Calculated properties

compound  symmetry  theory  remark  result
Sb4SeS  No. 7  PBEsol  -  unit cell volume (12 atoms) 308.3 Å³
AgCuZnF6  No. 148  r²SCAN  -  unit-cell volume (hexagonal axes) 688.5 Å³; number of atoms in the cell 54; volume per atom 12.75 Å³
TaTe2 (tantalum ditelluride)  No. 160  rVV10  -  conventional cell volume (hexagonal axes, Z = 3) 253.3 Å³
Ir2PdNi3Si3  No. 38  PET-OMat-S (machine-learned potential)  -  cell volume V (18 atoms) 225.5 Å³
Mg2B2O5 (magnesium pyroborate)  No. 1  r²SCAN  -  unit cell volume 89.01 Å³; number of atoms in the cell 9
YbAgSn  No. 187  r2SCAN+rVV10  -  conventional cell volume (9 atoms) 209.4 Å³
KCo4In2  No. 140  PBE  -  unit cell volume 527.5 Å³; number of atoms in the cell 28; volume per atom 18.84 Å³
Sb8Te9  No. 166  revPBE+D3(BJ)  -  unit-cell volume (hexagonal axes, 51 atoms) 1569 Å³
MoSnPb  Ima2  mBEEF  -  cell volume 255.0 Å³; number of atoms in the cell 12; volume per atom 21.25 Å³
AgCu2GeF8  P-1  r²SCAN  -  volume of the conventional unit cell 154.7 Å³; number of atoms in the cell 12
Zr3Rh3Sn2Bi  No. 44  r²SCAN  -  unit cell volume (Z = 2) 385.9 Å³; volume per atom 21.44 Å³
SrTiO3 (strontium titanate)  No. 160  HSE06  -  unit cell volume (hexagonal axes) 178.2 Å³; number of atoms in the cell 15
Sn5SbTe4  No. 139  r²SCAN  -  unit cell volume 630.4 Å³; number of formula units Z 2; volume per atom 31.52 Å³
CaAg4Al  No. 65  r²SCAN  -  unit-cell volume (12 atoms) 240.6 Å³
ZrSn3Se6Te2  No. 1  rev-vdW-DF2  doubtful: the cells may differ in a second way, such as a distortion that only some of them made, so their differences needn't come from the stated change  conventional cell volume 325.2 Å³; number of formula units Z 1; volume per atom 27.10 Å³
In4N3P  No. 8  r²SCAN  -  unit cell volume (16 atoms) 285.9 Å³